{"formula": "K4Na2BiSb", "sg": "P-6m2", "xc": "r2SCAN+rVV10", "mean Bader atomic volume of potassium [Å^3]": 26.5, "mean Bader atomic volume of sodium [Å^3]": 14.3, "mean Bader atomic volume of bismuth [Å^3]": 85.0, "mean Bader atomic volume of antimony [Å^3]": 82.3}
{"formula": "YFe", "sg": "Cmcm", "xc": "DFT (r2SCAN)", "mean Bader atomic volume of yttrium [Å^3]": 18.3, "mean Bader atomic volume of iron [Å^3]": 25.8}
{"formula": "Y6GeTe2S3", "sg": "C2/m", "xc": "DFT (r2SCAN)", "mean Bader atomic volume of yttrium [Å^3]": 16.2, "mean Bader atomic volume of germanium [Å^3]": 34.4, "mean Bader atomic volume of tellurium [Å^3]": 38.6, "mean Bader atomic volume of sulfur [Å^3]": 28.6}
{"formula": "Ba2 Po2 S2 Si1", "sg": "P21/m", "xc": "r2SCAN+rVV10", "mean Bader atomic volume of barium [Å^3]": 27.6, "mean Bader atomic volume of silicon [Å^3]": 11.9, "mean Bader atomic volume of polonium [Å^3]": 48.8, "mean Bader atomic volume of sulfur [Å^3]": 30.8}